Simulation summary

With DFT-r2SCAN, we obtain for Mn<sub>4</sub>FePtPd<sub>4</sub> in P4mm (with the lattice vectors of Mn<sub>4</sub>FePtNi<sub>4</sub>) a bulk elastic modulus of 307 GPa.